First-principles data

formula; space group; functional; density [g/cm3]
rhombohedral Nb3Cr; R-3m, rhombohedral; DFT-r2SCAN; 8.16